RbEuZnSe3 in Cmcm | r²SCAN+rVV10 | energy above hull: 26 meV/atom | cohesive energy: 3.63 eV/atom | states at Fermi level: 0.44 per eV per atom | unenhanced Sommerfeld coefficient: 6.24 mJ/(mol K²) | density: 5.14 g/cm³